Q: What does DFT (r2SCAN) give for beryllium metaphosphate (BeP2O6) (I-42d, #122)?
A: The density is 2.53 g/cm³, the energy above competing phases is -98 meV/atom and the cohesive energy is 5.57 eV/atom.

Q: What does DFT-PBEsol give for cubic zinc sulfide?
A: The lattice constant a is 5.361 Å, the density is 4.201 g/cm³ and the mean distance to the nearest neighbour is 2.321 Å.
Experiment gives ZnS (F-43m) a = 5.406 Å (zincblende) and a density of 4.102 g/cm³ (zincblende, 298 K, given as specific gravity).

Q: What does DFT (r2SCAN) give for DyCu3S3 (R-3)?
A: The density is 6.13 g/cm³ and the energy above competing phases is -3 meV/atom.
Measurements on DyCu3S3 (trigonal, P-3) find a density of 5.99 g/cm³ (X-ray).

Q: What does PET-MAD, quasi-harmonic to first order, on a structure that the potential relaxed and DFT didn't give for ThGeF8 (Cm, #8)?
A: The mean linear thermal expansion at 300 K by a learned potential is 10.7 10⁻⁶/K, the mean linear thermal expansion from 300 to 1000 K by a learned potential is 12.1 10⁻⁶/K, the mean Grüneisen parameter at 300 K by a learned potential is 0.53 and the thermal pressure coefficient at 300 K by a learned potential is 1.19 MPa/K.

Task: estimate the DFT (r2SCAN) result for the (0001) surface plane of TlHf2TiS6 (P-62m, #189) (another cut).
Answer: surface energy 0.12 J/m2

Q: What does DFT (r2SCAN) give for Nb6AlSb (Pm-3, #200)?
A: The volume is 17.9 Å³/atom.

Q: What does MACE-MPA-0 (machine-learned potential) give for Ti2CuGa (I4/mmm, #139)?
A: The volume is 15.2 Å³/atom.

Q: What does HSE06@PBE give for monoclinic potassium hexachlorostannate?
A: The computed smallest direct gap is 4.228 eV.

Q: What does r2SCAN, on the structure from r2SCANh give for ZnBe2MoN4 (I-4, #82)?
A: The electronic permittivity in r2SCAN is 6.87.

Task: estimate the r2SCAN+rVV10 result for YIrSn (P-62m, #189).
Answer: formation energy -0.92 eV/atom

Q: What does r2SCAN+rVV10 give for cadmium tellurite (CdTeO3) (Pnma, #62)?
A: The density is 6.81 g/cm³ and the cohesive energy is 3.76 eV/atom.
In the lab, CdTeO3 (cubic) shows a density of 5.99 g/cm³.

Q: What does PET-OMat-S (machine-learned potential) give for NbRuRhAl (P4mm, #99)?
A: The volume is 14.9 Å³/atom.

Task: estimate the hybrid DFT (HSE06) result for KGeClF2 (P21/m, #11).
Answer: computed least direct gap 4.71 eV

Q: What does DFT (r2SCAN) give for BaMg2Al2 (I4/mmm)?
A: The magnetic moment is 0.00 μB/atom.

Q: What does r2SCAN+U give for Rb3Fe5O9 (P-3m1, #164)?
A: The density is 5.06 g/cm³ and the energy above competing phases is 83 meV/atom.

Q: What does r2SCAN+rVV10 give for RbUO3Cl (P21/m, #11)?
A: The shear modulus is 19 GPa and the Young's modulus is 48 GPa.

Task: estimate the WC result for BaSrO2 (R-3m, #166) (-4.5% biaxial strain in the (0001) plane).
Answer: hole mass (harmonic mean over directions) 1.056 m_e, energy relative to the unstrained cell 41.98 meV/atom and mean in-plane stress, positive in tension -8.446 GPa

Q: What does SevenNet-l3i5 (machine-learned potential) give for the (001) surface of Ti3CuAl2 (P2/m) (13.6 Å film)?
A: The surface energy is 1.40 J/m2.

Q: What does r2SCAN with the coupling to phonons give for AgCdAl8 (R3m)?
A: The Sommerfeld coefficient γ in r2SCAN is 9.44 mJ/(mol K²).

Q: What does a learned potential, harmonic, on a structure that the potential relaxed and DFT didn't give for Y2Zr3O9 (P1, #1)?
A: The lowest optical phonon at Γ (negative if imaginary) by a learned potential is 92 cm⁻¹, the highest phonon at Γ without the LO shift by a learned potential is 821 cm⁻¹, the lowest phonon among the waves that double the cell (negative if imaginary) by a learned potential is 63 cm⁻¹, the most imaginary phonon (negative, or 0 if there is none) by a learned potential is 0 cm⁻¹, the top of the phonon spectrum by a learned potential is 828 cm⁻¹ and the mean phonon frequency by a learned potential is 360 cm⁻¹.

Q: What does DFT-PBEsol give for sodium bifluoride (NaHF2) (R-3m, #166) (at 6 GPa)?
A: The elastic constant C11 is 65.57 GPa, the elastic constant C12 is 45.90 GPa, the elastic constant C13 is 60.39 GPa, the elastic constant C33 is 158.8 GPa and the elastic constant C44 is -6.97 GPa.

Q: What does linear response in PBEsol give for MgInBiH (P4/nmm)?
A: The electron-phonon coupling λ is 0.95.

Task: estimate the phonons alone in PBEsol, at 300 K result for RhSn (P-62m, #189).
Answer: mean free path of electrons at 300 K 25.5 nm

Q: What does DFT-PBEsol give for Ru2Pt (P-3m1, #164)?
A: The density is 15.78 g/cm³, the mean distance to the nearest neighbour is 2.609 Å, the lattice constant a is 2.696 Å, the lattice constant c is 6.643 Å and the mean distance from the Pt site to its 12 nearest neighbours is 2.737 Å.

Q: What does DFT-PBEsol give for InGa2PAs2 (I-4m2, #119)?
A: The lattice constant a is 4.043 Å, the lattice constant c is 17.26 Å, the density is 5.122 g/cm³, the mean distance to the nearest neighbour is 2.452 Å and the shortest distance between two atoms is 2.403 Å.

Q: What does r2SCAN+rVV10 give for Ti2O3(OH)2·2H2O (Fmm2, #42)?
A: The density is 2.68 g/cm³, the energy above competing phases is 65 meV/atom and the cohesive energy is 4.85 eV/atom.

Task: estimate the DFT (r2SCAN) result for RbBa2Nb3O10 (Cmcm, #63).
Answer: volume 14.5 Å³/atom

Q: What does DFT-PBE give for Fe3Sb2S4 (P21/c)?
A: The formation energy is -0.32 eV/atom.

Q: What does r2SCAN with independent particles and HSE06's gap give for cubic perovskite AgMgF3 (Pm-3m, #221)?
A: The electronic permittivity by independent particles is 2.46, the Abbe number is 61.4, the spread of the onset of absorption between polarisations is 0.00 eV and the absorption coefficient at 589 nm is 0.00 per μm.

Q: What does DFT (r2SCAN) give for SrPtZn (Pnma, #62)?
A: The density is 8.86 g/cm³, the energy above competing phases is 6 meV/atom, the cohesive energy is 3.75 eV/atom and the states at Fermi level is 0.30 per eV per atom.

Task: estimate the hybrid DFT (HSE06) result for CaMg2Sb2 (P-3m1) (+1% biaxial strain in the (0001) plane, other dimensions held).
Answer: computed band gap 1.25 eV

Q: What does DFT (r2SCAN) give for CsMo2Cl7 (P21/m, #11)?
A: The density is 3.44 g/cm³ and the cohesive energy is 3.57 eV/atom.